Calculated properties

| Crystal | Symmetry | Method | Remark | Formation energy [eV/atom] |
|---|---|---|---|---|
| monoclinic InBiS<sub>2</sub> | P2/c | r2SCAN meta-GGA | doubtful: it includes the strain energy of another functional's geometry | -0.56 |
| Ba2PdPuO6 | R-3 | r2SCAN+U | - | -2.58 |
| Cd4Al6O12S | I-43m | r2SCAN meta-GGA | - | -2.56 |
| Ag2CdGeS2Se2 | C2 | r2SCAN meta-GGA | - | -0.41 |